Calculations on MnSnVO$_6$ (manganese tin vanadium oxide) in #13 with r²SCAN+U yield a crystal density of 5.58 g/cc and an E$_{hull}$ (compound itself excluded from the hull) of 33 meV per atom.